Computed values

[rev-vdW-DF2] Ti2VSnSe8 [P3m1], on the lattice of W2VSnSe8: calculated band gap = 0.00 eV
[DFT (r2SCAN)] CrTiO4(SO4) [P1]: shear modulus μ = 18.8 GPa, elastic modulus = 47.6 GPa, Poisson's ratio σ = 0.27, density = 2.66 g cm⁻³, inverse volume compressibility = 33.9 GPa, elastic anisotropy (universal index) = 1.1
[DFT-PBEsol] Al₄N₃P [Cm] (remark: without LO-TO splitting): top zone-centre optical mode = 678 1/cm
[DFT (r2SCAN)] ZrNbIr6 [P4/mmm]: N_4d(EF) of Zr in states/(eV·Zr atom) = 0.15, N_4d(EF) of Nb in states/(eV·Nb atom) = 0.22, N_5d(EF) of Ir in states/(eV·Ir atom) = 0.45
[DFT (r2SCAN)] Bi₂Zr₇ [P6̄2m]: volume per atom = 23.8 A^3/atom
[DFT (r2SCAN)] ilmenite-type VCuO₃ [R3̄]: conduction-band Fröhlich electron–phonon coupling constant = 0.654, polaron binding energy for electrons = 35 meV, average ħω_LO = 53 meV
[r2SCAN+rVV10] Cr(110) in contact with PtSi(011) (remark: this method failed its lab check): ideal work of separation = 3.38 J/m², Wad (capped at 2γ_metal) = 3.38 J/m², equilibrium contact angle = 85 deg
[hybrid DFT (HSE06)] In₀.₇₅Sc₀.₂₅NbO₄ [P2/c], randomly mixed alloy: band gap to the lowest conduction band at (0, 0.5, 0) on the Brillouin zone boundary = 4.91 eV, energy gap Eg from the VBM to the CB valley at k ≈ (0.04, 0.5, −0.13) = 4.92 eV, energy gap Eg from the VBM to the CB valley at k ≈ (0.23, 0, −0.4) = 5.02 eV, energy gap Eg from the VBM to the CB valley at k ≈ (0.07, 0, −0.35) = 5.05 eV, energy gap Eg from the VBM to the CB valley at k ≈ (0, 0.5, 0.33) = 5.07 eV, bandgap to the zone-center conduction band edge = 5.10 eV
[r2SCAN with HSE06 band edges] Zn₈TeSe₇ [F4̄3m], Seᵢ: FWHM at 300 K of the luminescence from electron capture by a centre of charge +1 = 0.28 eV
[r2SCAN+rVV10] Pd(111) [Fm3̄m]/Al₂O₃(0001) [R3̄c]: shortest interfacial contact distance = 2.47 Å, interfacial dipole = 0.64 eV
[r2SCAN+D3(BJ)] Sn₂ZrS₃Se₃ [P3m1], P_S (site 3 of 3), 1/12 substitution: cell parameter a = 3.763 Å, unit-cell parameter c = 17.94 Å, mean dopant–neighbour distance over the 3 closest atoms = 2.585 Å, lattice volume change on a per-atom basis = -0.635 %
[DFT (LDA)] C₃₀H₁₂O₄ [P1̄] (remark: doubtful): conduction-band effective mass = 3.30 m₀